Computed values

With HSE06, we obtain for Ac4Se3SCl4 [P-43m] (remark: doubtful: it includes the strain energy of another functional's geometry) an excess enthalpy over a mechanical mixture of F-43m AcSCl and F-43m AcSeCl of 2.261 meV per atom.